Calculated properties

the RPA on the bulk modulus (on r2SCAN's orbitals) gives Sc6SbSe5 [C2/m] a bulk modulus by the RPA of 83.3 GPa.
the RPA on the bulk modulus (on r2SCAN's orbitals) predicts that CdGa$_{4}$P$_{4}$S [R3m, #160] has a bulk modulus by the RPA of 85.8 GPa.